r2SCAN+rVV10 gives orthorhombic NaAl5Ge in #63 a unit-cell volume of 555.5 Å³ and a number of atoms in the cell of 28.
LAK gives scheelite-type yttrium chromate(V) a unit cell volume of 289.0 Å³, a number of formula units Z of 4 and a volume per atom of 12.04 Å³.
LDA predicts that SI in Aea2 (remark: doubtful: it relaxed to a cell whose proportions differ from the given one's by over 8%) has a unit cell volume (Z = 8) of 453.7 Å³.
HSEsol gives orthorhombic RbBiHf2O6 in #25 a unit cell volume (10 atoms) of 139.8 Å³ and a volume per atom of 13.98 Å³.
r2SCANh gives rhombohedral ReP2O7 in #148 a conventional cell volume (hexagonal axes) of 408.6 Å³ and a number of formula units Z of 3.
non-SCC DFTB (tight binding) predicts that rock-salt carborundum has a volume of the unit cell of 91.15 Å³ and a number of formula units Z of 4.
r²SCAN predicts that monoclinic La2OsSiAs in #12 has a volume of the conventional unit cell of 469.2 Å³ and a number of atoms in the cell of 20.
r²SCAN predicts that tetragonal Rh3AgIn4 in #123 has a unit cell volume (Z = 1) of 138.3 Å³.
r²SCAN predicts that trigonal Co2VO6 in #162 has a conventional cell volume (Z = 1) of 78.12 Å³ and a volume per atom of 8.680 Å³.
HSE06 gives trigonal Ge4Si3C in #156 a conventional cell volume of 152.1 Å³ and a number of atoms in the cell of 8.
EAM (force field) predicts that W4CoAg in R-3m (remark: doubtful: it relaxed to a cell whose proportions differ from the given one's by over 8%) has a unit cell volume (hexagonal axes, Z = 3) of 311.8 Å³.
r²SCAN predicts that D03 Fe3Ga has a volume of the unit cell (16 atoms) of 194.6 Å³.
LDA gives orthorhombic Zr2N2Te in #71 a conventional cell volume (Z = 2) of 186.3 Å³.
r²SCAN predicts that rhombohedral Lu8Sc7In4HfN20 in #160 has a unit cell volume (hexagonal axes, 120 atoms) of 1488 Å³.
PET-OMat-S (machine-learned potential) gives orthorhombic YScAlN3 in #44 a unit cell volume (12 atoms) of 141.0 Å³.
r²SCAN predicts that hexagonal Li2Ca in #191 has a unit cell volume of 88.83 Å³ and a number of atoms in the cell of 3.
r²SCAN gives rhombohedral SrAu6Ga in #166 a cell volume V (hexagonal axes, 24 atoms) of 526.6 Å³.
LDA gives rhombohedral ZrSSe in #160 a cell volume V (hexagonal axes, Z = 3) of 199.7 Å³.
BEEF-vdW gives Te2O2SeS in Pm (remark: doubtful: it relaxed to a cell whose proportions differ from the given one's by over 8%) a conventional cell volume of 143.0 Å³, a number of formula units Z of 1 and a volume per atom of 23.83 Å³.
r2SCAN+SOC predicts that tetragonal NaLi2AuI4 in #121 has a unit cell volume (16 atoms) of 570.0 Å³.
r²SCAN predicts that cubic Ag3AuIn4Sn4 in #215 has a unit-cell volume (12 atoms) of 296.5 Å³.
MS-PBEl predicts that orthorhombic PbCdSn2TeSe3 in #47 has a volume of the unit cell (Z = 1) of 223.7 Å³ and a volume per atom of 27.96 Å³.
r²SCAN gives monoclinic BaAl2 in #12 a unit cell volume of 349.7 Å³ and a number of formula units Z of 4.
r²SCAN predicts that monoclinic scandium digermanate (Sc2Ge2O7) in #15 has a unit-cell volume of 551.6 Å³, a number of formula units Z of 4 and a volume per atom of 12.54 Å³.